Calculated properties

With r²SCAN, we obtain for a pair made of a B-for-Ga substitution and a C-for-As substitution in ZB gallium arsenide a pairing energy for B_Ga^0 + C_As^- → (B_Ga-C_As)^- (isolated defects minus complex) of -0.32 eV.